First-principles data

Compound & Space group & System & Theory & Result \\
\hline
EuRuB & P4/nmm & - & r2SCAN+rVV10 & wavelength of the dip in R(λ) 610 nm; reflectance at the dip minimum 29 % \\
C₁₀H₁₀Cl₄N₂Pt & C2/m, monoclinic & at 3 GPa & r2SCAN+rVV10+SOC & CBM effective mass 2.12 m_e \\
YbIr₃B₂ & P6/mmm, hexagonal & - & r2SCAN meta-GGA & B quadrupolar asymmetry parameter ηQ 0.02 \\
Ru₂AgP₃ & P2₁/m, monoclinic & - & r2SCAN+rVV10 & ΔHf -0.48 eV per atom \\
CdZr2Al & P4/mmm & - & PET-OMAD-S (machine-learned potential) & single-crystal elastic constant C44 73.84 GPa; ν_VRH 0.283; longitudinal sound speed in the polycrystalline material 4.864 km/s; shear sound speed (polycrystalline) 2.674 km/s; elastic-constant Debye temperature TD 329.1 K \\
aleksite (PbBi₂Te₂S₂) & R3̄m, rhombohedral & - & HSE06 with spin-orbit coupling & HSE06+SOC band gap 0.35 eV; E_inv (HSE06, negative for inverted bands) -0.35 eV; HSE06 topological band gap 0.35 eV \\
V3Cr3C & Fd-3m & (311) surface, no spin & r2SCAN meta-GGA & surface energy per unit area 3.45 J/m² \\
Rh₂S₃ & R3̄c, rhombohedral & - & r2SCAN meta-GGA & ratio of bulk to shear moduli (K/G) 1.91; compressional wave velocity 6.52 km/s; transverse sound velocity 3.62 km/s; average sound velocity 4.03 km/s; ΘD 473 K; amorphous limit of the lattice thermal conductivity 1.2 W/(m·K) \\